1. Mn2SiO4 (manganese orthosilicate) in No. 227: DFT-PBEsol (remark: not the ground state) total spin moment 9.77 μB/formula unit